DFT results

Calculations on Cu2InGaSe4 (I-4) with PET-MAD-S 1.6 (machine-learned potential) yield a volume of 25.0 Å³ per atom.